MnGe2Te2F2 (P-4m2) by r2SCAN -> electron mass (in the ab plane) 0.24 m_e, electron mass (along c) 1.1 m_e
Sb₂AsP (#8) by r²SCAN+rVV10 -> electron mass (at 6° from the normal to the bc plane) 0.18 m_e, electron mass (at 6° from c) 0.79 m_e, electron mass (along b) 2.3 m_e
ScOCl (#59) by r²SCAN+rVV10 -> electron mass (along b) 0.86 m_e, electron mass (along a) 3.2 m_e
Rb₂LaNpSe₄ (#10) by r²SCAN+rVV10 -> electron mass (along b) 0.37 m_e, electron mass (at 9° from [101]) 0.69 m_e, electron mass (at 4° from [10−1]) 1.0 m_e
Tb₃NTe₃ (#14) by r²SCAN+rVV10 -> electron mass (at 12° from the normal to the ab plane) 0.72 m_e, electron mass (at 12° from a) 1.3 m_e, electron mass (along b) 1.5 m_e
Li₃PmHo₂Te₆ (#12) by r²SCAN+rVV10 -> electron mass (along a) 0.36 m_e, electron mass (along b) 0.36 m_e, electron mass (normal to the ab plane) 0.47 m_e
RbH2I (Pmmn) by r²SCAN+rVV10 -> electron mass (along c) 0.73 m_e, electron mass (along a) 1.1 m_e, electron mass (along b) 1.6 m_e
Cd(CH4N2S)2(SCN)2·2H2O (P-1) by r²SCAN+rVV10 -> electron mass (at 4° from [1−10]) 1.2 m_e, electron mass (at 10° from [11−1]) 1.8 m_e, electron mass (at 7° from [111]) 7.2 m_e
NaYCl₄ (#13) by r²SCAN+rVV10 -> electron mass (at 4° from c) 1.3 m_e, electron mass (along b) 2.4 m_e, electron mass (at 4° from the normal to the bc plane) 3.7 m_e
K3TeS2 (P-62m) by r²SCAN+rVV10 -> electron mass (along c) 0.058 m_e
Li2BaGeSeS3 (Cm) by r2SCAN -> electron mass (along a) 0.39 m_e, electron mass (along b) 0.49 m_e, electron mass (normal to the ab plane) 0.50 m_e
Li₂Ni₅O₁₀ (#12) by r²SCAN+U -> electron mass (at 5° from [101]) 1.7 m_e, electron mass (along b) 2.4 m_e, electron mass (at 2° from [10−1]) 4.4 m_e
Na₅Mo₂F₁₃ (#12) by r²SCAN+U -> electron mass (along b) 7.3 m_e, electron mass (along c) 9.4 m_e
NaTmGe2O6 (C2/c) by r2SCAN -> electron mass (at 7° from the normal to the ab plane) 0.38 m_e, electron mass (at 7° from a) 0.44 m_e, electron mass (along b) 0.50 m_e
AcTaS₄ (#141) by r²SCAN+rVV10 -> electron mass (in the ab plane) 0.96 m_e, electron mass (along c) 0.46 m_e
EuPdF₆ (#148) by r2SCAN -> electron mass (in the ab plane) 3.5 m_e, electron mass (along c) 2.6 m_e
LiReO₂F₄ (#113) by r²SCAN+rVV10 -> electron mass (in the ab plane) 12 m_e
EuAg₂SiSe₄ (#23) by r²SCAN+rVV10 -> electron mass (along b) 0.15 m_e, electron mass (along a) 0.27 m_e, electron mass (along c) 0.40 m_e
RbSbSeO₆ (#149) by r2SCAN -> electron mass (in the ab plane) 0.50 m_e, electron mass (along c) 0.98 m_e
GaPO₄ (#148) by r2SCAN -> electron mass (in the ab plane) 0.67 m_e, electron mass (along c) 0.63 m_e
TlAgMg2S4 (I-42m) by r2SCAN -> electron mass (in the ab plane) 0.24 m_e, electron mass (along c) 0.30 m_e
Cs₂AgI₃ (#62) by r²SCAN+rVV10 -> electron mass (along b) 0.27 m_e, electron mass (along a) 0.46 m_e, electron mass (along c) 0.46 m_e
TlCaAsCl6 (P312) by r²SCAN+rVV10 -> electron mass (in the ab plane) 1.7 m_e, electron mass (along c) 0.86 m_e
BaMoF₅ (#19) by r²SCAN+U -> electron mass (along b) 3.2 m_e, electron mass (along c) 5.2 m_e, electron mass (along a) 7.3 m_e
K₂CaMgAs₂ (#115) by r²SCAN+rVV10 -> electron mass (in the ab plane) 0.19 m_e, electron mass (along c) 0.26 m_e
Y₆PtI₁₀ (#2) by r²SCAN+rVV10 -> electron mass (at 11° from [1−1−1]) 0.60 m_e, electron mass (at 13° from [01−1]) 0.62 m_e, electron mass (at 23° from the normal to the bc plane) 2.0 m_e
Tl3Cd2NiF9 (P-3m1) by r²SCAN+U -> electron mass (in the ab plane) 0.64 m_e, electron mass (along c) 0.62 m_e
LiCuMn₂O₆ (#8) by r²SCAN+U -> electron mass (along b) 1.2 m_e, electron mass (along a) 1.3 m_e
EuSeO₃ (#62) by r2SCAN -> electron mass (along c) 2.5 m_e, electron mass (along b) 3.1 m_e, electron mass (along a) 5.1 m_e
K2PbNpCl8 (P2/m) by r²SCAN+rVV10 -> electron mass (along b) 6.5 m_e, electron mass (along a) 8.1 m_e
C₁₆H₈F₄N₂ (#15) by r²SCAN+rVV10 -> electron mass (at 3° from c) 3.4 m_e, electron mass (along b) 4.7 m_e, electron mass (at 3° from the normal to the bc plane) 18 m_e
Ca₂MgAl₂Si₃O₁₂ (#1) by r2SCAN -> electron mass (at 3° from [111]) 0.43 m_e, electron mass (at 8° from [01−1]) 0.48 m_e, electron mass (at 26° from the normal to the bc plane) 0.49 m_e